Simulation summary

MnFe3Ga2 in C2/c by r2SCAN → total spin moment per formula unit 9.94 μB
Pt15GeB16 in Cm by r2SCAN → total spin moment per formula unit 0.00 μB
Fe4CoSi in P4/mmm by r2SCAN → total spin moment per formula unit 0.00 μB
AlB3O6 (aluminum metaborate) in C2221 by PBE → total spin moment per formula unit 0.00 μB
NaPd3O4 in Pm-3n by r2SCAN → total spin moment per formula unit 0.00 μB
RaSnO3 in Pm-3m by r2SCAN → total spin moment per formula unit 0.00 μB
MgB5 in C2/m by r2SCAN → total spin moment per formula unit 0.00 μB
CoCu5 in P4/mmm by TASK (remark: another spin order may be lower) → total spin moment per formula unit 1.91 μB
TiRuSi in Ima2 by PBE → total spin moment per formula unit 0.00 μB
Y7FeCl12 in R-3 by r2SCAN+rVV10 → total spin moment per formula unit 0.00 μB
KAs4O6Br in P6/mmm by vdW-DF3-opt2 → total spin moment per formula unit 0.00 μB
CuMgP2O7 in C2/c by PBEsol (remark: another spin order may be lower) → total spin moment per formula unit 1.00 μB
Mn2PtNi9 in P4/mmm by WC (remark: another spin order may be lower) → total spin moment per formula unit 12.09 μB
Ga4Ir5SiO20 in Cmmm by r2SCAN → total spin moment per formula unit 0.00 μB
LuMn2Sn2 in I4/mmm by PBEsol (remark: not the ground state) → total spin moment per formula unit 4.59 μB
HgCdZn(SH)S2Cl in Pm by HSE06+D3 → total spin moment per formula unit 0.00 μB
YRh4In3 in R-3m by r2SCAN → total spin moment per formula unit 0.00 μB
Y3Mo(PO4)4 in P1 by r2SCAN (remark: the magnetic order is undecided) → total spin moment per formula unit 3.00 μB
Sb2TeSe2 in R3m by r2SCAN+rVV10 → total spin moment per formula unit 0.00 μB
CuCd2O3 in P21/c by r2SCAN+U (remark: the magnetic order is undecided) → total spin moment per formula unit 0.00 μB
YRh2Ge2 in I4/mmm by PBE → total spin moment per formula unit 0.00 μB
Li3VSe4 in I-42m by r2SCAN+rVV10 → total spin moment per formula unit 0.00 μB
YCo3Ni2 in P6/mmm by PBEsol → total spin moment per formula unit 4.70 μB
ErMgTl in P-62m by r2SCAN (remark: 4f moments left out) → total spin moment per formula unit 0.00 μB